RhNi3Mg2(10-11) surface [R-3m, No. 166], half a plane of Ni termination above Mg
functional: r2SCAN
shift of the outer Ni atoms toward the vacuum, relative to the slab midplane: -0.07 angstrom

Ni3Sb(1 0 0) surface [Pmmn, No. 59], Ni3Sb termination above Ni3Sb
functional: r2SCAN
shift of the outer Ni atoms toward the vacuum, relative to the slab midplane: -0.08 angstrom
shift of the outer Sb atoms toward the vacuum, relative to the slab midplane: 0.15 angstrom